According to r2SCAN with HSE06 band edges, the TaRu/Ge(001) metal-semiconductor junction (remark: this method failed its lab check) has a Schottky barrier to the conduction band of 0.58 eV and a Schottky barrier to the valence band of 0.07 eV. According to r2SCAN+rVV10 with HSE06 band edges, the Ni₃P(110)/rhombohedral GeTe(11-20) interface (remark: this method failed a lab check: a barrier's change between two metals on one substrate) has a Schottky barrier to the conduction band of 0.80 eV.